{"formula": "BaGe2As2", "sg": "P42mc, no. 105", "case": "at 300 K", "xc": "r2SCAN+rVV10", "κL along a [W/m-K]": 1.7, "LTC along the b-axis [W/m-K]": 1.7, "c-axis phonon thermal conductivity kph [W/m-K]": 1.7}
{"formula": "ZnSiF6", "sg": "R-3, no. 148", "case": "at 600 K", "xc": "DFT (r2SCAN)", "κL along a [W/m-K]": 2.3, "LTC along the b-axis [W/m-K]": 2.3, "c-axis phonon thermal conductivity kph [W/m-K]": 3.1}